Simulation summary

* Sc6Si2SeS3 (space group C2/m): r²SCAN unscreened Drude plasma energy 3.85 eV, minimum unscreened ħω_p over polarizations 3.41 eV, lowest-energy plasmon 18.05 eV, opaque-surface solar absorptance α_sol 56 %, daylight transmission at 10 nm thickness 39 %, width of the photon-energy range with hyperbolic dispersion 0.00 eV
* Ra2SrN2 (space group P-3m1): r²SCAN+rVV10 interband threshold energy Eib 0.36 eV, opaque-surface solar absorptance α_sol 63 %, daylight transmission at 10 nm thickness 57 %, width of the photon-energy range with hyperbolic dispersion 0.00 eV, mean interband ε″ (800–2500 nm) 7.8
* Sr2YCu2CrO8 (space group P4/mmm): r²SCAN + spin-orbit coupling orbital moment per Cu atom (M ∥ c) 0.061 μ_B, orbital moment per Cr atom (M ∥ c) -0.025 μ_B, Cu orbital magnetic moment (spin quantization axis along a) 0.020 μ_B, Cr orbital magnetic moment (spin quantization axis along a) -0.018 μ_B
* Na2SrF4 (space group I41/amd): r²SCAN volume per atom 14.1 Å³/atom
* SmNiGa2 (space group Cmmm): r²SCAN root-mean-square displacement of Sm along one axis at 298 K 0.084 Å, root-mean-square displacement of Ni along one axis at 298 K 0.079 Å, root-mean-square displacement of Ga along one axis at 298 K 0.088 Å
* Hf2Zr3 (space group C2/c): r²SCAN Im ε_inter at ħω = 3 eV 18, Im ε_inter at ħω = 5 eV 7.5
* MnRuIrAl (space group F-43m): r²SCAN L* value 78, CIELAB a* 1, CIE 1976 b* coordinate 1, C* (CIELAB color) 2
* Sr2FeCrAsO3 (space group P4/nmm), evaluated at temperature T = 300 K: r²SCAN κL ∥ a (within one 100 nm grain) 4.8 W/(m K), single-grain lattice thermal conductivity κl (b axis, 100 nm grain) 4.8 W/(m K), c-axis lattice thermal conductivity of a single 100 nm grain 1.6 W/(m K)
* RbHoS2 (space group R-3m), p-type transport: r²SCAN + spin-orbit coupling thermoelectric power at 900 K and a carrier density of 1e+18 cm⁻³ 712 uV/K, thermoelectric power at 900 K and a carrier density of 1e+19 cm⁻³ 514 uV/K, thermoelectric power at 900 K and a carrier density of 1e+20 cm⁻³ 321 uV/K, thermoelectric power at 900 K and a carrier density of 1e+21 cm⁻³ 158 uV/K
* half-Heusler TbNiSb, evaluated at temperature T = 300 K: r²SCAN median mean free path of heat-carrying phonons 29 nm, v_median of heat-carrying phonons 2.4 km s⁻¹, median heat-carrier lifetime 12 ps
* C49 TiSi2 (space group Cmcm), -2% biaxial strain in the (100) plane: HSE06 lowest zone-centre optic mode frequency (negative when imaginary) 197.9 cm^-1
* LaCu2Zn3 (space group P6/mmm): SOGGA calculated E_gap 0.00 eV
* KMg4SbBi2 (space group P4/mmm), +1.6% [001] uniaxial strain: r²SCAN lowest zone-centre optic mode frequency (negative when imaginary) 42.33 cm^-1
* CoSi2 on Si(001), with segregated Hf: r²SCAN interfacial energy 0.94 J/m²
* ZrTaCo2Ir2Zn2 (space group P-4m2): r²SCAN reflectivity at 450 nm 46 %, reflectivity at 550 nm 49 %, reflectivity at 633 nm 48 %, reflectivity at 650 nm 48 %
* amorphous Hf40Zr35Al25 oxide: r²SCAN+rVV10 (remark: a learned potential made the glass) Cahill-Pohl minimum thermal conductivity at 300 K 1.0 W/(m K), Cahill-Pohl lower limit to the thermal conductivity at high T 1.1 W/(m K), speed of sound (longitudinal) 5.36 km s⁻¹, vT 2.77 km s⁻¹
* AgZnF4 (space group P21/c): r²SCAN principal EFG component Vzz at the Ag site -15.5 ×10²¹ V/m², ηQ(Ag) 0.81, principal EFG component Vzz at the Zn site -1.99 ×10²¹ V/m², ηQ(Zn) 0.24, magnitude of the Zn quadrupole coupling constant 5.86 MHz, max. NQR freq. (Zn) 1.74 MHz
* Hf6RuAs2 (space group P-62m): r²SCAN Hf 5d partial density of states at the Fermi level per eV per Hf atom 0.84, Ru 4d partial density of states at the Fermi level per eV per Ru atom 0.66, As 4s partial density of states at the Fermi level per eV per As atom 0.011, As 4p partial density of states at the Fermi level per eV per As atom 0.070
* Nb3Ir (space group Pm-3n), (310) surface: r²SCAN+rVV10 γ_surf 3.16 J/m²
* Ga3AlO6 (space group R-3), Al vacancy, growth conditions giving the lowest defect formation energy: r²SCAN with HSE06 band edges energy of formation for net charge +3 with the electron chemical potential at the VBM 2.90 eV, energy of formation for net charge +2 with the electron chemical potential at the VBM 3.25 eV, energy of formation for net charge +1 with the electron chemical potential at the VBM 4.49 eV, energy of formation for net charge -2 with the electron chemical potential at the VBM 9.34 eV, energy of formation for net charge -3 with the electron chemical potential at the VBM 11.91 eV
* NaCoMnCl6 (space group C2/c): r²SCAN+U shifted to the HSE06 gap long-wavelength refractive index 1.92, high-frequency dielectric constant 3.67, RI at 589 nm 2.05, Δn(λ → ∞) 0.276, Δn at 589 nm 0.555, direct absorption edge (α = 1 μm⁻¹) 1.85 eV
* NbS (space group P3m1), Pb replacing Nb, sublattice concentration 1/18: HSE06 near-Fermi-level density of states (DOS, window half-width ≈ 0.4 eV) 0.507 states/eV per atom
* MoRh6Pt (space group P4/mmm): r²SCAN width of the photon-energy range with hyperbolic dispersion 0.00 eV, mean interband ε″ (800–2500 nm) 85
* Mg2CoV2O8 (space group Cmce): Boltzmann equation in r²SCAN+U (remark: without scattering by spins) ratio of maximum to minimum directional lattice thermal conductivity at 300 K from the Boltzmann transport equation with r2SCAN+U 1.17, lowest directional κL at 300 K (r2SCAN+U, phonon BTE) 7.16 W/(m K), average κ_lat (r2SCAN+U, 300 K) 7.90 W/(m K)
* Zr2NiP2 (space group P63/mmc): r²SCAN + spin-orbit coupling (remark: The undoped crystal's own electrons and holes change the coefficient by 10 μV/K or more up to 10²¹ per cm³ at 300 K, up to 10²¹ at 600 K and up to 10²¹ at 900 K, and the second set's often at heavier doping and lower temperature too. Those values, of which some even have their sign reversed, hang on the overlap, and on giving electrons and holes the same relaxation time. r2SCAN can close a real gap. HSE06 gives these bands no gap) electrical conductivity per relaxation time σ/τ of the undoped material at 300 K 110 ×10¹⁸ per Ω m s, electrical conductivity per relaxation time σ/τ of the undoped material at 600 K 120 ×10¹⁸ per Ω m s, electrical conductivity per relaxation time σ/τ of the undoped material at 900 K 130 ×10¹⁸ per Ω m s
* YCrTeO6 (space group P-31c): r²SCAN+U averaged Y self-IFC 181 N/m, averaged Cr self-IFC 402 N/m, averaged Te self-IFC 754 N/m, averaged O self-IFC 238 N/m
* PtPd3Mn4 (space group I4/mmm), -2.4% [100] uniaxial strain: PBEsol near-Fermi-level density of states (DOS, window half-width ≈ 0.4 eV) 0.587 states/eV per atom, frequency of the highest optical mode at Γ in the computed cell 249.9 cm^-1, highest spin magnetic moment among all atomic sites 3.617 μ_B, E(ε) − E(0) 3.840 meV per atom, uniaxial tensile stress (negative in compression) -3.567 GPa
* Gd2MoO6 (space group I41/acd): r²SCAN shifted to the HSE06 gap ordinary-ray index of refraction at a wavelength of 589 nm 2.18, c-axis refractive index at 589 nm 2.27
* Cu3PO4 (space group P-3m1): r²SCAN+D3(BJ) lowest zone-centre optic mode frequency (negative when imaginary) 15.57 cm^-1
* cubic perovskite SrCoO3 (space group Pm-3m): r²SCAN modulus of elasticity in shear 76 GPa, elastic modulus (E) 196 GPa
* orthorhombic perovskite LaGaO3, (101) facet: r²SCAN (remark: perhaps lowered by a distortion) γ_surf 1.41 J/m²
* GaAlAsP (space group R3m), evaluated at temperature T = 600 K: r²SCAN κL ∥ a (within one 100 nm grain) 11 W/(m K), single-grain lattice thermal conductivity κl (b axis, 100 nm grain) 11 W/(m K), c-axis lattice thermal conductivity of a single 100 nm grain 9.1 W/(m K)